DFT results

r²SCAN+rVV10 gives INNb (R-3m) a unit cell volume (hexagonal axes) of 352.8 Å³ and a number of atoms in the cell of 18.
r2SCAN predicts that SeSiZr (P4/nmm) has a volume of the unit cell of 111.9 Å³ and a number of formula units Z of 2.
PBEsol predicts that SnGe3O4 (R3) has a volume of the conventional unit cell (hexagonal axes) of 361.0 Å³ and a number of formula units Z of 3.
PET-OMat-S (machine-learned potential) predicts that sudburyite (PdSb) has a cell volume V (4 atoms) of 84.27 Å³.
PET-OMat-S (machine-learned potential) gives the scandium aluminum tungsten oxide ScAlWO6 (P-31c) a unit cell volume of 194.6 Å³ and a number of formula units Z of 2.
PBEsol gives C2GePb3 (P3m1) a conventional cell volume (Z = 1) of 133.7 Å³ and a volume per atom of 22.29 Å³.
PET-OMAD-S (machine-learned potential) gives the barium copper oxide BaCu2O2 (I4_1/amd) a conventional cell volume of 322.8 Å³ and a number of formula units Z of 4.
PET-OMAD-S (machine-learned potential) gives MoWGe2Si2 (Cmmm) a cell volume V (12 atoms) of 169.2 Å³ and a volume per atom of 14.10 Å³.
HSE06 gives the radium copper scandium oxide Ra2CuScO4 (P4/mmm) a cell volume V of 140.6 Å³ and a number of formula units Z of 1.
r2SCAN gives Co12Pt17 (I-43m) a unit cell volume of 796.3 Å³, a number of atoms in the cell of 58 and a volume per atom of 13.73 Å³.
rev-vdW-DF2 gives S6Se2Sn3Zr (C2/m) a volume of the unit cell of 598.0 Å³, a number of atoms in the cell of 24 and a volume per atom of 24.91 Å³.
optB88-vdW predicts that the lanthanum manganese antimonide La3MnSb (P4mm) has a conventional cell volume of 144.1 Å³ and a number of formula units Z of 1.
rev-vdW-DF2 gives B2GaN3 (C2/m) a unit cell volume (Z = 4) of 254.6 Å³.
rVV10 gives NbS2Se2Sn (P-6m2) a volume of the conventional unit cell of 136.7 Å³ and a number of formula units Z of 1.
r2SCAN gives the magnesium aluminum oxide MgAl2O4 (P2/c) a unit-cell volume of 259.6 Å³, a number of formula units Z of 4 and a volume per atom of 9.270 Å³.
rev-vdW-DF2 gives ordered Bi2Te1.5Se0.5S (Cm) a cell volume V (20 atoms) of 616.0 Å³ and a volume per atom of 30.80 Å³.
HSE06 gives Ti6ZrMoC4 (R3m) a unit cell volume (hexagonal axes) of 480.2 Å³, a number of formula units Z of 3 and a volume per atom of 13.34 Å³.
PBEsol predicts that AsCa2NZn (P2_1/m) has a unit cell volume of 191.9 Å³, a number of formula units Z of 2 and a volume per atom of 19.19 Å³.
MACE-MPA-0 (machine-learned potential) predicts that the hafnium zirconium titanium nitride Hf2ZrTi2N5 (R-3m) has a unit cell volume (hexagonal axes) of 329.2 Å³ and a number of formula units Z of 3.
r2SCAN predicts that WMoRu5Ag (Amm2) has a unit cell volume (Z = 2) of 230.0 Å³.
PBEsol gives intermetallic MoTcRh2 (I-4m2) a conventional cell volume of 112.2 Å³ and a number of atoms in the cell of 8.
PET-OMat-S (machine-learned potential) gives the molybdenum manganese arsenide MoMnAs (P4/nmm) a unit-cell volume (6 atoms) of 93.69 Å³.
HSE06+D3 predicts that the magnesium chromium oxide MgCrO4 (Cmcm) has a volume of the unit cell of 281.3 Å³, a number of atoms in the cell of 24 and a volume per atom of 11.72 Å³.
r2SCAN gives Zn2Be11S12 (C2/c) a unit cell volume (Z = 4) of 1512 Å³.
PBEsol predicts that intermetallic Ti3Ru5 (P-6m2) has a cell volume V (Z = 1) of 113.4 Å³.
LDA gives intermetallic Ag2Ni3In (R-3m) a volume of the conventional unit cell (hexagonal axes, 18 atoms) of 248.8 Å³.
PBEsol gives the lead cadmium tin telluride Pb3CdSn2Te6 (Cmmm) a unit cell volume (Z = 2) of 758.8 Å³ and a volume per atom of 31.62 Å³.
PET-OMat-S (machine-learned potential) gives SrSnPCl (R3m) (remark: doubtful: it relaxed to a cell whose proportions differ from the given one's by over 8%) a unit cell volume (hexagonal axes, 12 atoms) of 397.4 Å³.
PET-OMAD-S (machine-learned potential) gives intermetallic ScHfBi (P4/nmm) a unit cell volume (Z = 2) of 140.4 Å³.
PET-OMat-S (machine-learned potential) predicts that ordered LaIr2Ge0.5Si1.5 (P-4m2) has a conventional cell volume (10 atoms) of 180.6 Å³.
PET-OMAD-S (machine-learned potential) gives intermetallic CdAgCu2 (P4/mmm) a volume of the conventional unit cell of 58.71 Å³ and a number of atoms in the cell of 4.
r2SCAN predicts that the tantalum hafnium oxide Ta3HfO8 (I4/mmm) has a unit cell volume of 248.7 Å³ and a number of atoms in the cell of 24.